cubic ordered Mg₀.₂₅Cd₀.₇₅O [Pm-3m, No. 221] by DFT-PBEsol (remark: doubtful: the cell and its end members may not have kept one structure) → alloy formation enthalpy from the Fm-3m parent compounds CdO and MgO 87.77 meV per atom